Simulation summary

Task: estimate the r²SCAN result for an electron trapped by its own lattice distortion in rhombohedral barium fluorosilicate (R-3m, No. 166).
Answer: trapping energy 0.97 eV, level below conduction band 4.88 eV, distortion energy 3.91 eV and hopping barrier 0.97 eV

Experimentally, Al2O3 (phase not stated) has a mean surface energy of 0.905 J/m² (face).
Q: What does BLYP give for the (001) surface plane of monoclinic aluminum oxide (P2_1/c, No. 14) (7.5 Å film) (remark: doubtful: it includes the strain energy of another functional's geometry)?
A: The surface energy is 1.31 J/m².